Computed values

We ran r²SCAN+rVV10 shifted to the HSE06 gap on Bi<sub>2</sub>Cu<sub>2</sub>Al<sub>2</sub>S<sub>3</sub>Cl<sub>8</sub> (P6<sub>3</sub>/m) and found that its RI at 589 nm (polarization ⊥ c) is 2.46 and its refractive index n in the crystallographic c direction at λ = 589 nm is 2.18.